Computed values

[r2SCAN] MnCd31O16Te16 in C2 (remark: the magnetic order is undecided): total magnetic moment = 4.98 μB per formula unit
[vdW-DF-cx] Mo3N2 in R-3m: total magnetic moment = 0.00 μB per formula unit
[PBEsol] Heusler Co2MnGe: total magnetic moment = 5.0 μB per formula unit
[HSE06+D3] CdPrAsO in P4/nmm (remark: 4f moments left out): total magnetic moment = 0.00 μB per formula unit
[r2SCAN+U] NaSn2VO6 in P21/c: total magnetic moment = 0.00 μB per formula unit
[r2SCAN] GaCo3Sc4 in P4/mmm (remark: other calculations of this phase find no net moment): total magnetic moment = 1.23 μB per formula unit
[r2SCAN] UNiRbS3 in Cmcm: total magnetic moment = 1.00 μB per formula unit
[PBE+U] FeMn6LuO12 in C2/m (remark: another spin order may be lower): total magnetic moment = 27.0 μB per formula unit
[r2SCAN] Rb2ZnZrSeS3 in Cm: total magnetic moment = 0.00 μB per formula unit
[MS-PBEl] Mg3Au4Mn in I4/mmm (remark: another spin order may be lower): total magnetic moment = 4.26 μB per formula unit
[HISS] Cu2AgNi in R3m (remark: doubtful; another spin order may be lower): total magnetic moment = 0.96 μB per formula unit
[r2SCAN] TlBaBO3 in P-3m1: total magnetic moment = 0.00 μB per formula unit
[r2SCAN] Rh2La3B2N3 in I4/mmm: total magnetic moment = 0.00 μB per formula unit
[PBE] B2 TiCo in Pm-3m: total magnetic moment = 0.89 μB per formula unit
[PBEsol] Ca7Ga3N2 in Cmmm: total magnetic moment = 0.00 μB per formula unit
[HSE06] Cu2HfTe3 in C2/m: total magnetic moment = 0.00 μB per formula unit